Simulation summary

crystal  symmetry  theory  remark  result
Cs2KBiF6  Fm-3m  r²SCAN  has imaginary modes  most imaginary phonon frequency -60 cm-1; highest phonon frequency 467 cm-1
LaAg3Al2  P6/mmm  r²SCAN  has imaginary modes  most imaginary phonon frequency -17 cm-1; highest phonon frequency 288 cm-1
AgHgSBr  Pmma  r2SCAN+rVV10  has imaginary modes  most imaginary phonon frequency -22 cm-1; highest phonon frequency 345 cm-1; highest longitudinal phonon frequency at gamma 345 cm-1
Cu2VO5  Pnnm  r²SCAN  has imaginary modes  most imaginary phonon frequency -109 cm-1; highest phonon frequency 905 cm-1
Sr2CaMoO6  Pmmn  r²SCAN  has imaginary modes  most imaginary phonon frequency -163 cm-1; highest phonon frequency 848 cm-1; highest longitudinal phonon frequency at gamma 846 cm-1
LaPd2F11  I4/mcm  r²SCAN  has imaginary modes  most imaginary phonon frequency -63 cm-1; highest phonon frequency 691 cm-1; highest longitudinal phonon frequency at gamma 690 cm-1
Pt3Ge2  Cmcm  r²SCAN  has imaginary modes  most imaginary phonon frequency -46 cm-1; highest phonon frequency 241 cm-1
K3CaHP2O8  C2/m  r²SCAN  has imaginary modes  most imaginary phonon frequency -576 cm-1; highest phonon frequency 1535 cm-1; highest longitudinal phonon frequency at gamma 1535 cm-1